Simulation summary

With r2SCAN+rVV10 with HSE06 band edges, we obtain for a F atom occupying a Te lattice site in CdCu2S2SnTe2 (Fmm2) a transition level above valence band (+1/-1) of 0.23 eV and a transition level below conduction band (+1/-1) of 0.33 eV.
With HSE06, we obtain for a Ti atom occupying a Nb lattice site in Ba2GaNbO6 (Fm-3m) (remark: further charges may be stable) a transition level above valence band (+1/-1) of 0.87 eV and a transition level below conduction band (+1/-1) of 3.94 eV.